Simulation summary

The As_C–Al_C pair in diamond (C) was studied in r2SCAN (remark: at or just beyond a band edge in HSE06), where its transition level above valence band (0/-2) equals 4.73 eV.
N vacancy in ZnGa3ON3 [P1] (site 1a at 0.15 0.33 0.44) was studied in HSE06 (remark: further charges may be stable), where its transition level above valence band (+3/+1) equals 0.39 eV, its transition level below conduction band (+3/+1) equals 2.22 eV, its transition level above valence band (+1/0) equals 2.58 eV and its transition level below conduction band (+1/0) equals 0.03 eV.
Within HSE06, the In_Zn defect in RbZn2(HPO4)(PO4) [P-1] (on the 2i (0.31, 0.39, 0.89) site) is found to have a transition level above valence band (+1/-1) of 4.15 eV and a transition level below conduction band (+1/-1) of 1.81 eV.
The H_i defect in AgCuS [Pnma] was studied in HSE06, where its transition level above valence band (+1/-1) equals 0.59 eV and its transition level below conduction band (+1/-1) equals 0.63 eV.
Within DD-RSH-CAM, C on O's site in Ag4SiO4 [P42/n] (remark: further charges may be stable) is found to have a transition level above valence band (+2/0) of 1.05 eV, a transition level below conduction band (+2/0) of 1.46 eV, a transition level above valence band (0/-1) of 1.80 eV and a transition level below conduction band (0/-1) of 0.72 eV.
Within HSE06, the Al_Hf defect in Na2HfSi2O7 [P-1] (remark: further charges may be stable) is found to have a transition level above valence band (0/-1) of 1.06 eV and a transition level below conduction band (0/-1) of 5.42 eV.
The Vac_O defect in TaOI2 [C2/m] was studied in HSE06, where its transition level above valence band (+2/+1) equals 0.92 eV and its transition level below conduction band (+2/+1) equals 0.76 eV.
Within HSE06, the Vac_F defect in KSrF3 [Pmmn] (Wyck. 2b, frac. coords. 0.25 0.75 0.09) (remark: By its imaginary polar vibration the perfect crystal would distort at 0 K, and these numbers are for the undistorted form) is found to have a transition level above valence band (+1/0) of 6.97 eV, a transition level below conduction band (+1/0) of 1.26 eV, a transition level above valence band (0/-1) of 7.92 eV and a transition level below conduction band (0/-1) of 0.30 eV.
Within HSE06, C on N's site in Mg4TiN4 [P-1] (site 2i at 0.49 0.81 0.89) is found to have a transition level above valence band (+1/0) of 0.66 eV, a transition level below conduction band (+1/0) of 2.12 eV, a transition level above valence band (0/-1) of 1.22 eV and a transition level below conduction band (0/-1) of 1.56 eV.
The Br_S defect in PbFCl-type NdSF was studied in HSE06 (remark: further charges may be stable; 4f levels left out), where its transition level above valence band (+1/0) equals 2.13 eV and its transition level below conduction band (+1/0) equals 0.02 eV.
The Sn_Ba defect in BaSnSi3O9 [P-6c2] was studied in HSE06, where its transition level above valence band (0/-1) equals 5.14 eV and its transition level below conduction band (0/-1) equals 0.66 eV.
Cu on Ga's site in wurtzite GaN [P63mc] was studied in HSE06, where its transition level above valence band (+1/0) equals 0.40 eV, its transition level below conduction band (+1/0) equals 2.79 eV, its transition level above valence band (0/-1) equals 1.12 eV, its transition level below conduction band (0/-1) equals 2.08 eV, its transition level above valence band (-1/-2) equals 2.84 eV and its transition level below conduction band (-1/-2) equals 0.36 eV.
Within HSE06, the Ca_Na defect in RbNaS [P4/nmm] (remark: further charges may be stable) is found to have a transition level above valence band (+1/0) of 3.39 eV and a transition level below conduction band (+1/0) of 0.08 eV.
The N_O defect in Ni2Sc2O7 [Fd-3m] (48f (0.34, 0.12, 0.12)) was studied in HSE06 (remark: further charges may be stable), where its transition level above valence band (+3/+2) equals 0.46 eV and its transition level below conduction band (+3/+2) equals 1.55 eV.
The Li_Zn defect in stannite Cu2ZnSiS4 was studied in r²SCAN with HSE06 band edges, where its transition level above valence band (0/-1) equals 0.15 eV and its transition level below conduction band (0/-1) equals 2.39 eV.
Within r²SCAN+rVV10 with HSE06 band edges, the Te_i defect in CdZn3Te4 [P-43m] is found to have a transition level above valence band (+2/+1) of 0.27 eV, a transition level below conduction band (+2/+1) of 1.77 eV, a transition level above valence band (+1/0) of 0.41 eV and a transition level below conduction band (+1/0) of 1.63 eV.